Computed values

At the DFT-r2SCAN level, platinum tetrafluoride (Fdd2) shows an electronic permittivity of 3.62, an ionic permittivity of 0.83, a refractive index of 1.90, a birefringence of 0.262, a reflectance below the gap of 0.097 and an electronic polarisability of 7.08 Å³ per formula unit. At the r²SCANh level, In₂MoO₆ (P321) shows an electronic permittivity of 5.18, a lowest optical vibration at Γ of 51 cm⁻¹ and a highest vibration at Γ, with the longitudinal shift of 821 cm⁻¹. According to r²SCAN and r²SCAN+rVV10, Mg₂TeS (P3m1) has an electronic permittivity of 4.50, an ionic permittivity of 2.75, a refractive index of 2.12, a birefringence of 0.016, a reflectance below the gap of 0.129 and an electronic polarisability of 14.2 Å³ per formula unit. At the DFT-r2SCAN level, Sr5Al2F16 (Ccce) (remark: has imaginary modes) shows an electronic permittivity of 2.09, an ionic permittivity of 5.71, a refractive index of 1.45, a birefringence of 0.010, a reflectance below the gap of 0.033 and an electronic polarisability of 20.9 Å³ per formula unit. At the r²SCAN and r²SCAN+rVV10 level, inverse perovskite Sr₃SbN shows an electronic permittivity of 8.22, an ionic permittivity of 19.1, a refractive index of 2.87, a birefringence of 0.000, a reflectance below the gap of 0.233 and an electronic polarisability of 23.2 Å³ per formula unit. At the r²SCAN+U level, W₇O₁₈(PO₄)₂ (P321) shows an electronic permittivity of 4.17, a lowest optical vibration of 39 cm⁻¹, a highest vibration at Γ, with the longitudinal shift of 1359 cm⁻¹, a largest principal refractive index of 2.08 and a largest principal Born charge of W of 11.73 e. According to DFT-HSE06, Ag3Sc(PO4)2 (C2/m) has an electronic permittivity of 3.47, a refractive index of 1.86, a birefringence of 0.075, a reflectance below the gap of 0.091 and an electronic polarisability of 19.1 Å³ per formula unit. At the DFT-r2SCAN level, Y₂AgAuO₄ (P-6m2) shows an electronic permittivity of 4.87, an ionic permittivity of 5.58, a refractive index of 2.21, a birefringence of 0.087, a reflectance below the gap of 0.142 and an electronic polarisability of 17.7 Å³ per formula unit. According to r²SCAN and r²SCAN+rVV10, MgZnSe2 (R3m) has an electronic permittivity of 5.26, an ionic permittivity of 2.79, a refractive index of 2.29, a birefringence of 0.044, a reflectance below the gap of 0.154 and an electronic polarisability of 13.6 Å³ per formula unit. According to DFT-HSE06, ZnAl₄As₄Se (R3m) has an electronic permittivity of 7.75, a refractive index of 2.78, a birefringence of 0.009, a reflectance below the gap of 0.222 and an electronic polarisability of 37.8 Å³ per formula unit. At the DFT-r2SCAN level, Ta₂W₂O₁₁ (C2) (remark: has imaginary modes) shows an electronic permittivity of 3.74, a refractive index of 1.93, a birefringence of 0.088, a reflectance below the gap of 0.101, an electronic polarisability of 32.6 Å³ per formula unit and a highest polar longitudinal frequency of 1013 cm-1. According to r²SCAN and HSE06, copper ultraphosphate (P-1) has an electronic permittivity of 2.57, an ionic permittivity of 2.76, a refractive index of 1.60, a birefringence of 0.032, a reflectance below the gap of 0.054 and an electronic polarisability of 16.1 Å³ per formula unit. According to DFT-HSE06, MnCr2Se4 (Fd-3m) has an electronic permittivity of 8.77, a refractive index of 2.96, a birefringence of 0.000, a reflectance below the gap of 0.245 and an electronic polarisability of 26.1 Å³ per formula unit. At the r²SCAN and HSE06 level, La₂ZnRuO₆ (R-3) shows an electronic permittivity of 5.32, an ionic permittivity of 24.7, a refractive index of 2.31, a birefringence of 0.054, a reflectance below the gap of 0.156 and an electronic polarisability of 17.5 Å³ per formula unit. According to DFT-r2SCAN, thallium chromate (C2/m) has an electronic permittivity of 4.58, an ionic permittivity of 14.5, a refractive index of 2.14, a birefringence of 0.126, a reflectance below the gap of 0.132 and an electronic polarisability of 16.2 Å³ per formula unit. According to r²SCAN and HSE06, FeGa2S4 (I-4) (remark: has imaginary modes) has an electronic permittivity of 5.57, a refractive index of 2.36, a birefringence of 0.057, a reflectance below the gap of 0.164 and an electronic polarisability of 21.4 Å³ per formula unit.